Compound & Space group & Case & Method & Remark & Result \\
\hline
AlICl6 & P21 & - & r2SCAN+rVV10 shifted to the HSE06 gap & - & refractive index n along [010] at λ = 589 nm 1.85; refractive index at 44° from [001] at a wavelength of 589 nm 1.99; refractive index at 589 nm in a direction 36° from the a axis 2.14 \\
cubic AlGa$_3$Sb$_4$ & P-43m & - & r2SCAN & - & volume per atom 29.0 Å^3/atom \\
monoclinic potassium silyl (KSiH$_3$) & P2$_1$/m & - & LDA & - & bulk elastic modulus 18 GPa \\
orthorhombic MgPt$_2$Ge & Cmcm & - & r2SCAN & - & volume per atom 16.1 Å^3/atom \\
VSnO4 & Cmmm & 1 + 1 superlattice & r2SCAN & - & average bond length from V to its 6 closest atoms 1.943 Å \\
tetragonal CeRu₂Ge₂ & I4/mmm, no. 139 & - & r2SCAN & - & logarithmic derivative of the magnetic moment with respect to volume 0.90; bulk modulus (K) 127 GPa \\
monoclinic Sr$_2$CdUO$_6$ & P2$_1$/c & - & r2SCAN & - & main component V$_{zz}$ of the EFG tensor at Sr -5.00 ×10²¹ V/m²; EFG asymmetry (Sr) 0.35; absolute value of eQV_zz/h at the strontium nucleus 36.8 MHz; max. NQR freq. (Sr) 6.08 MHz; main component V$_{zz}$ of the EFG tensor at Cd -1.67 ×10²¹ V/m²; EFG asymmetry (Cd) 0.63 \\
orthorhombic Sr$_2$Cu$_3$O$_5$ & Immm & - & PET-OMat-S (machine-learned potential) & - & volume per atom 12.8 Å^3/atom \\
anti-K2NiF4-type Ca$_4$Sb$_2$O & - & C replacing Sb & r2SCAN+rVV10 with HSE06 band edges & - & (0/1+) defect level above the top of the valence band 0.01 eV; (0/1+) defect level below the bottom of the conduction band 1.53 eV; (1−/0) defect level above the top of the valence band 0.46 eV; (1−/0) defect level below the bottom of the conduction band 1.08 eV \\
orthorhombic TiV$_2$Ru & Immm & neutral Ru vacancy, Ru-rich & r2SCAN & - & E$_f$ 3.63 eV \\
tetragonal Co$_2$NiAl & P4/mmm & -1% strain applied along the [110] axis & HSE06 & - & softest optical mode frequency at q = 0 (negative if unstable) 174.7 cm-1 \\
rhombohedral K$_4$Ac$_3$PuO$_8$ & R-3m & - & r2SCAN & - & conduction-band effective mass 4.40 m₀ \\
tetragonal Ba$_5$Bi$_2$O$_2$ & P4/mmm & - & HSE06 & - & calculated electronic band gap 0.71 eV \\
Cs2UO4 & I4/mmm & - & HSE06+BSE & doubtful & binding energy of the lowest zero-momentum exciton 1.427 eV; energy of the lowest optically active exciton 3.192 eV \\
LaMg2H7 & P41212 & (100) surface & r2SCAN & - & E$_{surf}$ 0.61 J/m² \\
Mg4ZnSe5 & P21 & - & r2SCAN+rVV10 & - & calculated electronic band gap 3.06 eV \\